crystal & space group & method & result \\
\hline
rhombohedral Mg3MnNi8 & R3m, no. 160 & r2SCAN meta-GGA & resistivity times mean free path along worst axis 13.5 ×10⁻¹⁶ Ω m²; spin polarisation of current 59 % \\
tetragonal La2ZrPd9 & P4/mmm, no. 123 & r2SCAN meta-GGA & resistivity times mean free path along worst axis 26.5 ×10⁻¹⁶ Ω m² \\
hexagonal Au6ZnAl & P-6m2, no. 187 & r2SCAN meta-GGA & resistivity times mean free path along worst axis 12.5 ×10⁻¹⁶ Ω m² \\
tetragonal Li2Pd5Sn & I4/mmm, no. 139 & r2SCAN meta-GGA & resistivity times mean free path along worst axis 20.6 ×10⁻¹⁶ Ω m² \\
hexagonal Co6ZnAs4 & P-6m2, no. 187 & r2SCAN meta-GGA & resistivity times mean free path along worst axis 27.3 ×10⁻¹⁶ Ω m²; spin polarisation of current 64 % \\
orthorhombic Rh5Si2B & Pbam, no. 55 & r2SCAN meta-GGA & resistivity times mean free path along worst axis 34.8 ×10⁻¹⁶ Ω m² \\
orthorhombic BaPtBi2 & Cmcm, no. 63 & r²SCAN+rVV10 & resistivity times mean free path along worst axis 59.4 ×10⁻¹⁶ Ω m² \\
trigonal LiAcPt2Sn2 & P-3m1, no. 164 & r2SCAN meta-GGA & resistivity times mean free path along worst axis 33.5 ×10⁻¹⁶ Ω m² \\
monoclinic AgAu3Al2 & C2/m, no. 12 & r2SCAN meta-GGA & resistivity times mean free path along worst axis 15.9 ×10⁻¹⁶ Ω m² \\
orthorhombic Mo2C & - & r2SCAN meta-GGA & resistivity times mean free path along worst axis 14.0 ×10⁻¹⁶ Ω m² \\
trigonal Sn3As2Te6 & P-3, no. 147 & r²SCAN+rVV10 & resistivity times mean free path along worst axis 294 ×10⁻¹⁶ Ω m² \\
orthorhombic BaPtSn2 & Cmcm, no. 63 & r2SCAN meta-GGA & resistivity times mean free path along worst axis 36.6 ×10⁻¹⁶ Ω m² \\
rhombohedral Pt3Te8 & R-3, no. 148 & r²SCAN+rVV10 & resistivity times mean free path along worst axis 22.5 ×10⁻¹⁶ Ω m² \\
orthorhombic Ti3Cu4Si4 & Immm, no. 71 & r2SCAN meta-GGA & resistivity times mean free path along worst axis 28.5 ×10⁻¹⁶ Ω m²; spin polarisation of current -11 % \\
orthorhombic Ca3Zn3Ga8 & Immm, no. 71 & r2SCAN meta-GGA & resistivity times mean free path along worst axis 29.2 ×10⁻¹⁶ Ω m² \\
orthorhombic ScMg2Pd2Zn & Pmc21, no. 26 & r2SCAN meta-GGA & resistivity times mean free path along worst axis 16.9 ×10⁻¹⁶ Ω m² \\
trigonal CaAlGe2 & P-3m1, no. 164 & r2SCAN meta-GGA & resistivity times mean free path along worst axis 180 ×10⁻¹⁶ Ω m² \\
tetragonal Mn2VGa & P4/mmm, no. 123 & r2SCAN meta-GGA & resistivity times mean free path along worst axis 21.7 ×10⁻¹⁶ Ω m²; spin polarisation of current 91 % \\
rhombohedral NiPtAu2 & R3m, no. 160 & r2SCAN meta-GGA & resistivity times mean free path along worst axis 30.9 ×10⁻¹⁶ Ω m² \\
tetragonal Sr2Sc2Bi2S & I4/mmm, no. 139 & r²SCAN+rVV10 & resistivity times mean free path along worst axis 68.0 ×10⁻¹⁶ Ω m²; spin polarisation of current 32 % \\
rhombohedral Ba2Pd6InP & R-3m, no. 166 & r2SCAN meta-GGA & resistivity times mean free path along worst axis 381 ×10⁻¹⁶ Ω m² \\